First-principles data

Q: What does r2SCAN, harmonic give for rhombohedral Ag6TeO8 [#148]?
A: The ω_max (r2SCAN) is 1000 1/cm, the lowest phonon frequency at cell-doubling wave vectors from r2SCAN (negative values denote imaginary modes) is 23 1/cm, the upper bound over lower bound of the lowest forbidden phonon frequency range (DFT-r2SCAN, 1 if there is none) is 1.02, the Ag phonon band center from r2SCAN is 90 1/cm and the silver mean force constant ⟨F⟩ calculated with r2SCAN is 84 N/m.